Calculated properties

NTe2Th in Cmcm by r2SCAN+rVV10 => density 7.95 g/cm^3, E_compound − E_competing phases 90 meV atom⁻¹, crystal binding energy relative to isolated atoms 5.27 eV/atom, density of states at the Fermi level 0.21 per eV per atom